## La₂YCu₂ (P4/mbm, no. 127)
r2SCAN results
average interband ε₂ between 800 and 2500 nm: 50